formula	space group	method	remark	energy relative to the hcp structure [meV/atom]
Kr	R-3m	MS1	doubtful: it includes the strain energy of another functional's geometry	-0.02